Calculated properties

DFT-r2SCAN gives Ge2 La1 Mg1 Zn1 (space group I-4m2) a distance to the convex hull of 26 meV per atom, a cohesive energy of 3.55 eV per atom, an electronic DOS g(EF) of 0.41 per eV per atom, a γ_band of 4.80 mJ/(mol K²) and a mass per unit volume of 5.91 g/cm³.

r2SCAN+U+rVV10 gives Fe(H2PO4)2·2H2O (space group P2_1/c) a heat capacity Cv at 50 K of 46 J/(mol K), a heat capacity Cv at 100 K of 105 J/(mol K), a heat capacity Cv at 200 K of 193 J/(mol K), a heat capacity Cv at 298 K of 256 J/(mol K), a heat capacity Cv at 600 K of 372 J/(mol K) and a heat capacity Cv at 1000 K of 435 J/(mol K).

r2SCAN+U predicts that Ca2 Hf1 O6 W1 (space group P2_1/c) has a heat capacity Cv at 50 K of 30 J/(mol K), a heat capacity Cv at 100 K of 87 J/(mol K), a heat capacity Cv at 200 K of 163 J/(mol K), a heat capacity Cv at 298 K of 199 J/(mol K), a heat capacity Cv at 600 K of 234 J/(mol K) and a heat capacity Cv at 1000 K of 244 J/(mol K).

DFT-r2SCAN predicts that Al1 Cr1 Fe2 (space group P4/mmm) has a distance to the convex hull of 221 meV per atom, a cohesive energy of 4.05 eV per atom, an electronic DOS g(EF) of 0.77 per eV per atom, a γ_band of 7.24 mJ/(mol K²) and a mass per unit volume of 6.59 g/cm³.

DFT-r2SCAN gives La7Co3 (space group P63mc) a distance to the convex hull of 67 meV per atom, a cohesive energy of 4.16 eV per atom, an electronic DOS g(EF) of 0.99 per eV per atom, a γ_band of 23.2 mJ/(mol K²) and a mass per unit volume of 7.00 g/cm³.

PBEsol+DMFT predicts that TiVN2 (space group R-3m) (-2.25% biaxial strain in the (0001) plane, other dimensions held) has a γ of 7.884 mJ/(mol K²).

PBEsol+DMFT gives Nb1 W1 (space group Fd-3m) a γ of 2.972 mJ/(mol K²).

DFT-r2SCAN predicts that Ca3 Ir1 Sn3 (space group C2/m) has a distance to the convex hull of 0.0 meV per atom, a cohesive energy of 4.02 eV per atom, an electronic DOS g(EF) of 0.47 per eV per atom, a γ_band of 7.70 mJ/(mol K²), a mass per unit volume of 5.94 g/cm³ and a heat of formation with spin-orbit effects included of -0.708 eV per atom.

DFT-r2SCAN predicts that Au1 C2 Zr4 (space group Cmcm) has a distance to the convex hull of 38 meV per atom, a cohesive energy of 6.71 eV per atom, an electronic DOS g(EF) of 0.55 per eV per atom, a γ_band of 9.03 mJ/(mol K²), a mass per unit volume of 8.28 g/cm³ and a heat of formation with spin-orbit effects included of -0.814 eV per atom.

r2SCAN+U gives Co1 Ga1 La2 O6 (space group R-3) a heat capacity Cv at 50 K of 31 J/(mol K), a heat capacity Cv at 100 K of 84 J/(mol K), a heat capacity Cv at 200 K of 160 J/(mol K), a heat capacity Cv at 298 K of 198 J/(mol K), a heat capacity Cv at 600 K of 234 J/(mol K) and a heat capacity Cv at 1000 K of 244 J/(mol K).

DFT-r2SCAN predicts that Ga4 La1 Rh2 Sr1 (space group Amm2) has a distance to the convex hull of 61 meV per atom, a cohesive energy of 4.22 eV per atom, an electronic DOS g(EF) of 0.46 per eV per atom, a γ_band of 8.64 mJ/(mol K²) and a mass per unit volume of 7.19 g/cm³.

r2SCAN, harmonic gives theta-TaN a vibrational entropy S_vib at 298 K (r2SCAN) of 34.2 J/(mol K), a max. phonon frequency at q = 0 (r2SCAN, without NAC) of 548 cm⁻¹, a largest imaginary phonon frequency (r2SCAN, given as negative, 0 if none) of 0 cm⁻¹, a lowest optical phonon frequency ω_opt(Γ) in r2SCAN (< 0 if imaginary) of 530 cm⁻¹, a mean phonon wavenumber at the r²SCAN level of 382 cm⁻¹ and a phonon zero-point energy computed with the r2SCAN functional of 71.0 meV per atom. As measured, TaN (hexagonal) has a standard entropy of 10.2 cal/(mol K) (298 K).

DFT-r2SCAN gives Na1 O3 P1 (space group P-1) a heat capacity Cv at 50 K of 14.5 J/(mol K), a heat capacity Cv at 100 K of 38.0 J/(mol K), a heat capacity Cv at 200 K of 67.0 J/(mol K), a heat capacity Cv at 298 K of 83.5 J/(mol K), a heat capacity Cv at 600 K of 108.0 J/(mol K) and a heat capacity Cv at 1000 K of 117.5 J/(mol K). As measured, Na1 O3 P1 (phase not stated) has a heat capacity of 22.1 cal/(mol K) (290 to 317 K).

r2SCAN, quasi-harmonic to first order, at constant pressure, with the electrons' part, if any predicts that ordered Sc0.25Al0.75N (space group Cm) has a r2SCAN isobaric heat capacity at 300 K of 32.4 J/(mol K).

DFT-r2SCAN gives Co2 Ga1 La6 (space group Immm) a distance to the convex hull of 38 meV per atom, a cohesive energy of 4.16 eV per atom, an electronic DOS g(EF) of 0.91 per eV per atom, a γ_band of 19.35 mJ/(mol K²) and a mass per unit volume of 6.74 g/cm³.

DFT-r2SCAN gives Ti6Mo2Zn (space group C2/m) a distance to the convex hull of 27 meV per atom, a cohesive energy of 4.63 eV per atom, an electronic DOS g(EF) of 0.86 per eV per atom, a γ_band of 18.36 mJ/(mol K²) and a mass per unit volume of 6.15 g/cm³.

r2SCAN+rVV10 gives Ba3 N1 Se1 (space group C2/c) a distance to the convex hull of 110 meV per atom, a cohesive energy of 4.07 eV per atom, an electronic DOS g(EF) of 0.04 per eV per atom, a γ_band of 0.50 mJ/(mol K²) and a mass per unit volume of 4.68 g/cm³.

PBEsol+DMFT gives YZr2Co3 (space group P4/mmm) a γ of 22.500 mJ/(mol K²).

DFT-r2SCAN predicts that NbNiP2 (space group P63/mmc) has a distance to the convex hull of 0.0 meV per atom, a cohesive energy of 5.28 eV per atom, an electronic DOS g(EF) of 0.39 per eV per atom, a γ_band of 3.64 mJ/(mol K²) and a mass per unit volume of 6.32 g/cm³. In experiments on NbNiP2 (orthorhombic, Pnma), the density is 6.25 g/cm³ (directly measured density).

PBEsol+DMFT predicts that a (11-20)-oriented surface of Cr1 Mo2 N4 V1 (space group P-6m2) (4.1-Å-thick slab) has a γ of 22.192 mJ/(mol K²).

DFT-r2SCAN gives FeCu6Zn3 (space group P21/m) a distance to the convex hull of 57 meV per atom, a cohesive energy of 3.27 eV per atom, an electronic DOS g(EF) of 0.34 per eV per atom, a γ_band of 7.9 mJ/(mol K²) and a mass per unit volume of 8.69 g/cm³.

DFT-r2SCAN gives Bi1 Ga1 O6 Ru1 (space group P4_2nm) a vibrational contribution to the entropy at 50 K of 9.0 J/(mol K), a vibrational contribution to the entropy at 100 K of 37.8 J/(mol K), a vibrational contribution to the entropy at 200 K of 107.1 J/(mol K), a vibrational contribution to the entropy at 298 K of 168.3 J/(mol K), a vibrational contribution to the entropy at 600 K of 302.4 J/(mol K) and a vibrational contribution to the entropy at 1000 K of 412.2 J/(mol K).

r2SCAN+rVV10 gives Ag1 La2 Pd1 Sb4 (space group P-4m2) a distance to the convex hull of 28 meV per atom, a cohesive energy of 4.31 eV per atom, an electronic DOS g(EF) of 0.50 per eV per atom, a γ_band of 9.36 mJ/(mol K²), a mass per unit volume of 7.87 g/cm³ and a heat of formation with spin-orbit effects included of -0.904 eV per atom.

DFT-r2SCAN gives Hf2Ta3Ge4 (space group P21/c) a distance to the convex hull of 0.0 meV per atom, a cohesive energy of 6.38 eV per atom, an electronic DOS g(EF) of 0.32 per eV per atom, a γ_band of 6.84 mJ/(mol K²), a mass per unit volume of 12.8 g/cm³ and a heat of formation with spin-orbit effects included of -0.594 eV per atom.